DFT results

PBEsol+DMFT at 600 K run on Mg2MoO4 (Fd-3m), double counting: following, bands: pbesol, kelvin: 600 finished: magnetic-ion contribution to the states at the poorer edge of that gap = 73 %